DFT results

B1 Fe1 Mn2 V1 (Cmcm); r²SCAN; maximum local moment m_max 3.55 μB; net magnetization 0.00 T; absolute DOS spin polarization at EF 0.0 %; energy gain of the FM state over the most stable alternative spin configuration -196 meV per magnetic atom
Bi1 Cu2 O8 Pd4 (I4/mmm); r²SCAN; maximum local moment m_max 0.59 μB; net magnetization 0.16 T; energy gain of the FM state over the most stable alternative spin configuration 14 meV per magnetic atom